DFT-r2SCAN run on La4ZnSi (F-43m) finished: net magnetization = 0.081 T, P(E_F) = -7 %
r2SCAN+U run on NaIn2VF6 (R-3m) finished: net magnetization = 0.15 T